First-principles data

[PBEsol] GeO2 (space group #96): unit-cell volume (Z = 4) = 176.9 Å³, volume per atom = 14.75 Å³